DFT results

With r2SCAN, we obtain for Y2Ru3RhSi4 (P-4m2, tetragonal) a DOS at the Fermi level of 0.38 per eV per atom.

With r2SCAN, we obtain for B2 YIr (Pm-3m, cubic) a DOS at the Fermi level of 0.25 per eV per atom.

Calculations on Mg5Cu4Ag (P4/mmm) with r2SCAN yield a DOS at the Fermi level of 0.27 per eV per atom.

With r2SCAN, we obtain for GdFeSi (P4/nmm, tetragonal) a DOS at the Fermi level of 0.49 per eV per atom.

Calculations on Ag2CuAlTe4 (I-4, tetragonal) with r²SCAN+rVV10 yield a DOS at the Fermi level of 0.77 per eV per atom.

Calculations on Zr13In3 (Amm2, orthorhombic) with r2SCAN yield a DOS at the Fermi level of 1.01 per eV per atom.

With r2SCAN, we obtain for Mn3NiPt4 (I4/mmm, tetragonal) a DOS at the Fermi level of 0.40 per eV per atom.

Calculations on Zr6CN5 (C2/m, monoclinic) with r2SCAN yield a DOS at the Fermi level of 0.27 per eV per atom.

With r2SCAN, we obtain for TiCr2Mn3 (P4/mmm) a DOS at the Fermi level of 0.65 per eV per atom.

Calculations on Zr2MnZn (P4/mmm, tetragonal) with r2SCAN yield a DOS at the Fermi level of 0.74 per eV per atom.

With r2SCAN, we obtain for EuPdPt (Imma, orthorhombic) a DOS at the Fermi level of 0.85 per eV per atom.

With r2SCAN, we obtain for CaAg2InF8 (P2/m) a DOS at the Fermi level of 0.25 per eV per atom.